Calculations on 1T-CrTe$_{2}$ in #164 with r2SCAN+U+rVV10 yield a unit cell volume (Z = 1) of 78.99 Å³.

Calculations on the La-Sc-Cu compound LaScCu2 in #225 with PET-OMAD-S (machine-learned potential) yield a unit cell volume of 321.9 Å³ and a number of formula units Z of 4.

With PBE+D3(BJ), we obtain for GaAl$_{2}$As$_{2}$Sb in #44 a unit cell volume (Z = 2) of 297.1 Å³.

With r2SCAN, we obtain for Fe$_{6}$Sn$_{23}$ in #225 a unit cell volume of 2673 Å³ and a number of formula units Z of 4.

Calculations on Hf3CN2 in P-3m1 with r2SCAN yield a unit cell volume of 71.46 Å³, a number of atoms in the cell of 6 and a volume per atom of 11.91 Å³.

Calculations on SrV$_{2}$PdSe$_{8}$ in #147 with HSE06 yield a unit cell volume of 298.1 Å³, a number of atoms in the cell of 12 and a volume per atom of 24.84 Å³.

With HSE12, we obtain for Pd$_{5}$SiP in #123 a unit cell volume of 100.5 Å³ and a number of atoms in the cell of 7.

Calculations on Cu3Au-type PdCu$_{3}$ with r2SCAN yield a unit cell volume (4 atoms) of 49.56 Å³ and a volume per atom of 12.39 Å³.

Calculations on Nb in Im-3m with PW91 yield a unit cell volume (2 atoms) of 36.00 Å³ and a volume per atom of 18.00 Å³.

With PBE+rVV10L, we obtain for SrTiO$_{3}$ in #38 a unit cell volume of 122.0 Å³ and a number of atoms in the cell of 10.

Calculations on C in #148 with PET-OMat-S (machine-learned potential) yield a unit cell volume (hexagonal axes) of 136.1 Å³, a number of atoms in the cell of 24 and a volume per atom of 5.673 Å³.

Calculations on InCuOS in R-3m with MACE-MPA-0 (machine-learned potential) yield a unit cell volume (hexagonal axes, 24 atoms) of 363.3 Å³ and a volume per atom of 15.14 Å³.

With r2SCAN, we obtain for BaMg3GeN4 in P-1 a unit cell volume of 489.6 Å³ and a number of formula units Z of 4.

Calculations on In$_{2}$TeSe in #160 with PBE+D3(BJ) yield a unit cell volume (hexagonal axes) of 382.7 Å³ and a number of formula units Z of 3.

Calculations on Ni$_{3}$CoO$_{4}$ in #139 with HSE06 yield a unit cell volume (16 atoms) of 147.7 Å³.

With r2SCAN+rVV10, we obtain for ZnPtS$_{2}$ in #131 a unit cell volume (Z = 2) of 151.7 Å³.

Calculations on Cd$_{2}$TaNbO$_{7}$ in #74 with r2SCAN yield a unit cell volume (Z = 4) of 561.0 Å³.

Calculations on AlTe in #42 with r2SCAN+D3(BJ) yield a unit cell volume (Z = 8) of 506.7 Å³ and a volume per atom of 31.67 Å³.

With r2SCAN, we obtain for Ti8Hg4CN3 in P-3m1 a unit cell volume of 228.8 Å³ and a number of formula units Z of 1.

Calculations on rock-salt GaN with GFN1-xTB (tight binding) yield a unit cell volume (8 atoms) of 88.36 Å³.

With HISS, we obtain for BaIr$_{2}$Ni in #160 a unit cell volume (hexagonal axes) of 264.7 Å³ and a number of atoms in the cell of 12.

With r2SCAN, we obtain for TiCrAs in #189 a unit cell volume of 134.4 Å³ and a number of formula units Z of 3.

Calculations on Al2AsSb in P3m1 with PET-OMat-S (machine-learned potential) yield a unit cell volume of 107.2 Å³ and a number of atoms in the cell of 4.

With PET-MAD-S 1.6 (machine-learned potential), we obtain for Sc$_{2}$AlGaN$_{4}$ in #123 a unit cell volume of 81.84 Å³ and a number of atoms in the cell of 8.